Calculated properties

Task: estimate the r²SCAN+U result for VBaO3 (P4mm).
Answer: density 6.16 g/cm³

Q: What does r²SCAN+U give for V3ScKO5 (P2/m)?
A: The density is 4.60 g/cm³ and the energy above competing phases is 28 meV/atom.

Q: What does vdW-DF-cx give for PbCaS2 (I41/amd)?
A: The density is 5.30 g/cm³ and the energy above competing phases is 16 meV/atom.

Task: estimate the r²SCAN+rVV10 result for TiMn3O2N2 (Pmn21).
Answer: density 4.57 g/cm³, energy above competing phases 93 meV/atom and cohesive energy 5.42 eV/atom

Task: estimate the r2SCAN result for NaSbP2S6 (Pc).
Answer: density 2.84 g/cm³, energy above competing phases 28 meV/atom and cohesive energy 3.31 eV/atom

Q: What does r²SCAN+rVV10 give for TaPbS2 (P63/mmc)?
A: The density is 8.71 g/cm³, the energy above competing phases is -31 meV/atom, the cohesive energy is 5.42 eV/atom and the states at Fermi level is 0.28 per eV per atom.

Task: estimate the r²SCAN+rVV10 result for Tl2HgSb2Te5 (R3m).
Answer: density 7.23 g/cm³, energy above competing phases 40 meV/atom and cohesive energy 2.54 eV/atom

Task: estimate the r2SCAN result for NaAuPb (F-43m).
Answer: density 9.06 g/cm³, energy above competing phases 78 meV/atom, cohesive energy 2.67 eV/atom and states at Fermi level 0.48 per eV per atom

Task: estimate the r²SCAN+rVV10 result for In2SeS (R3m).
Answer: density 5.07 g/cm³, energy above competing phases 13 meV/atom and cohesive energy 3.44 eV/atom

Q: What does r2SCAN give for ZrI2Br (C2/m)?
A: The density is 4.71 g/cm³, the energy above competing phases is 53 meV/atom and the cohesive energy is 3.62 eV/atom.

Measurements on CoAs2 (P21/c) find a density of 7.479 g/cm³ (deformed marcasite, 299 K).
Task: estimate the PBE result for monoclinic cobalt diarsenide.
Answer: density 7.38 g/cm³, energy above competing phases -26 meV/atom and cohesive energy 3.97 eV/atom

Q: What does r2SCAN give for Ti2Nb4HgZn (Pmmm)?
A: The density is 8.73 g/cm³, the energy above competing phases is 84 meV/atom, the cohesive energy is 4.64 eV/atom and the states at Fermi level is 1.28 per eV per atom.

Task: estimate the r²SCAN+rVV10 result for CrRb2Cl6 (I4/mmm).
Answer: density 3.11 g/cm³, energy above competing phases 28 meV/atom and cohesive energy 3.27 eV/atom

In experiments on Li2Te (Fm-3m), the cohesive energy is 2.97 eV per atom (heats of formation). In experiments on Li2Te (fluorite, Fm-3m), the density is 3.39 g/cm³ (X-ray).
Task: estimate the r²SCAN+rVV10 result for dilithium telluride (P4/nmm).
Answer: density 3.68 g/cm³, energy above competing phases 58 meV/atom and cohesive energy 3.04 eV/atom

Task: estimate the PBE result for Mn3ReH2 (P-3m1).
Answer: density 11.51 g/cm³, energy above competing phases 27 meV/atom, cohesive energy 4.02 eV/atom and states at Fermi level 0.74 per eV per atom

Experiment gives LaBr3 (P63/m) a density of 5.07 g/cm³ (given as specific gravity) and a cohesive energy of 4.32 eV per atom (heats of formation).
Q: What does r²SCAN+rVV10 give for hexagonal lanthanum tribromide?
A: The density is 5.07 g/cm³, the energy above competing phases is -266 meV/atom and the cohesive energy is 4.45 eV/atom.

Task: estimate the r2SCAN result for EuRh2 (Fd-3m).
Answer: density 10.86 g/cm³, energy above competing phases -141 meV/atom, cohesive energy 4.86 eV/atom and states at Fermi level 1.74 per eV per atom

Task: estimate the r²SCAN+rVV10 result for SnCs2Cl4 (Aea2).
Answer: density 3.37 g/cm³, energy above competing phases 20 meV/atom and cohesive energy 3.35 eV/atom

Task: estimate the r2SCAN result for Al4NiLu (Cmcm).
Answer: density 5.73 g/cm³, energy above competing phases 8 meV/atom, cohesive energy 4.44 eV/atom and states at Fermi level 0.30 per eV per atom

Q: What does r²SCAN+rVV10 give for SnTlPTe (Cmc21)?
A: The density is 6.57 g/cm³, the energy above competing phases is 93 meV/atom, the cohesive energy is 3.10 eV/atom and the states at Fermi level is 0.05 per eV per atom.

Task: estimate the r2SCAN result for PtZrSi (Pnma).
Answer: density 10.64 g/cm³, energy above competing phases -119 meV/atom, cohesive energy 6.58 eV/atom and states at Fermi level 0.09 per eV per atom

Q: What does r2SCAN give for TiHfTe4 (P-4m2)?
A: The density is 7.057 g/cm³, the mean distance to the nearest neighbour is 2.846 Å, the lattice constant a is 4.916 Å, the lattice constant c is 7.175 Å and the mean distance from the Te site to its first shell of neighbours is 3.270 Å.

Measurements on GeTe (R3m) find a density of 6.2 g/cm³.
Q: What does r²SCAN+rVV10 give for orthorhombic germanium(II) telluride?
A: The density is 6.183 g/cm³, the mean distance to the nearest neighbour is 2.841 Å, the lattice constant a is 12.01 Å, the lattice constant b is 4.184 Å, the lattice constant c is 4.280 Å and the shortest distance from Ge to another atom is 2.841 Å.

Q: What does r2SCAN give for BeYO2F (C2221)?
A: The density is 4.59 g/cm³, the energy above competing phases is 209 meV/atom and the cohesive energy is 6.40 eV/atom.

Q: What does r²SCAN+rVV10 give for ZnAg2Se2 (P-4m2)?
A: The density is 6.71 g/cm³, the energy above competing phases is 130 meV/atom, the cohesive energy is 2.96 eV/atom and the states at Fermi level is 0.01 per eV per atom.

Task: estimate the r2SCAN result for Cs4Sb2O5 (Cm).
Answer: density 4.72 g/cm³ and cohesive energy 3.65 eV/atom

Task: estimate the r²SCAN+rVV10 result for MnCu2Te2 (F-43m).
Answer: density 6.79 g/cm³, energy above competing phases 30 meV/atom, cohesive energy 3.58 eV/atom and states at Fermi level 0.00 per eV per atom

Q: What does r²SCAN+U give for Mg2NiO3 (Immm)?
A: The density is 4.65 g/cm³ and the energy above competing phases is 2 meV/atom.

Task: estimate the r2SCAN result for YPdIn (P-62m).
Answer: density 7.89 g/cm³, energy above competing phases -49 meV/atom, cohesive energy 4.44 eV/atom and states at Fermi level 0.76 per eV per atom

Q: What does r2SCAN give for Ca2FeH6 (Fm-3m)?
A: The density is 2.77 g/cm³, the energy above competing phases is -157 meV/atom and the cohesive energy is 3.14 eV/atom.

Task: estimate the r2SCAN result for BiBaLi (P63/mmc).
Answer: density 5.82 g/cm³, energy above competing phases -67 meV/atom and cohesive energy 3.00 eV/atom

Task: estimate the PBE result for InRbTe2 (I4/mcm).
Answer: density 4.89 g/cm³ and cohesive energy 2.69 eV/atom